Simulation summary

tetragonal YTaSbO (P4/nmm, No. 129) by PBEsol → volume of the conventional unit cell (8 atoms) 152.4 Å³
NbRu5PtAl5 (I-4m2) by HSEsol+SOC → unit cell volume (Z = 2) 321.7 Å³, volume per atom 13.40 Å³
orthorhombic Ag3AsS4 (Pmn2_1, No. 31) by HSE06+D3 → volume of the conventional unit cell 347.5 Å³, number of atoms in the cell 16
tetragonal Ni5GeTe2 (I4/mmm, No. 139) by r2SCAN+rVV10 → conventional cell volume 254.7 Å³, number of atoms in the cell 16, volume per atom 15.92 Å³
orthorhombic In3Sn (Cmmm, No. 65) by r²SCAN → cell volume V 213.2 Å³, number of atoms in the cell 8, volume per atom 26.65 Å³
CoRhGa6 (Cmmm) by r²SCAN → cell volume 521.9 Å³, number of formula units Z 4
thortveitite-type In2Ge2O7 by HSE06 → volume of the unit cell (22 atoms) 285.3 Å³, volume per atom 12.97 Å³
trigonal Pt2Pd7 (P-31m, No. 162) by EAM (force field) → conventional cell volume (Z = 1) 131.7 Å³